Calculated properties

1. PbAl2Fe3 in P-3m1: PET-OMat-S (machine-learned potential) bulk modulus 137 GPa
2. Ga2(HPO3)3·4H2O in P2_1: DFT (r2SCAN) bulk modulus 30 GPa
3. In2TlKTeSe3 in P4/mbm: r2SCAN+rVV10 bulk modulus 27 GPa
4. CuTiLa2As2O2 in P-4m2: DFT (r2SCAN) bulk modulus 85 GPa
5. In3La2Ba in P4/mmm: DFT (r2SCAN) bulk modulus 40 GPa
6. AuBa2O3 in Cmcm: DFT (r2SCAN) bulk modulus 78 GPa
7. L10-ordered IrMn: DFT (r2SCAN) bulk modulus 225 GPa
8. GaAu2Mg2 in P4/mbm: DFT (r2SCAN) bulk modulus 82 GPa
9. famatinite Cu3SbS4 in I-42m: DFT (r2SCAN) bulk modulus 77 GPa
10. VFeAl12 in Amm2: DFT (r2SCAN) bulk modulus 105 GPa
11. Cr8Ta3Ti in R3m: DFT (r2SCAN) bulk modulus 248 GPa
12. Mn3OF8 in Cc: r2SCAN+U bulk modulus 40 GPa
13. Pd5CdAs in P4/mmm: DFT (r2SCAN) bulk modulus 154 GPa
14. Sr3SF3 in R-3: DFT (r2SCAN) bulk modulus 52 GPa
15. Pt2Sr2O7 in Fd-3m: DFT (r2SCAN) bulk modulus 157 GPa
16. ZrHfN2 in P-3m1: DFT (PBEsol) bulk modulus 272 GPa
17. Cu2FeSiS4 in Pmn21: DFT (r2SCAN) bulk modulus 85 GPa
18. RbSbAs2O8 in P-3: DFT (r2SCAN) bulk modulus 27 GPa
19. AgPdSr2 in P4/mmm: DFT (PBEsol) bulk modulus 40 GPa
20. Fe4ZrP2 in P4_2/mnm: DFT (r2SCAN) bulk modulus 161 GPa
21. Sn3CuBa in I4mm: optB88-vdW bulk modulus 48 GPa
22. Bi3La6SbAs2 in C2/m: r2SCAN+rVV10 bulk modulus 59 GPa
23. NiCoLa2Si4 in Amm2: DFT (r2SCAN) bulk modulus 111 GPa
24. Pd5YGe in P4/mmm: DFT (r2SCAN) bulk modulus 147 GPa
25. Ag2Ti in P6/mmm: DFT (PBEsol) bulk modulus 131 GPa
26. A15 AlMo3: DFT (r2SCAN) bulk modulus 236 GPa
27. KCa(CO3)F in P-6m2: DFT (r2SCAN) bulk modulus 60 GPa
28. CrMnRuGe in F-43m: DFT (r2SCAN) bulk modulus 164 GPa
29. Mn4ThY3Si4 in P4mm: DFT (r2SCAN) bulk modulus 88 GPa
30. Pd13Mn2CrZr2 in P-62m: DFT (r2SCAN) bulk modulus 167 GPa
31. Ga2SrO4 in Fd-3m: MACE-MPA-0 (machine-learned potential) bulk modulus 122 GPa
32. AlIn2Pd4Sr in R-3m: DFT (r2SCAN) bulk modulus 77 GPa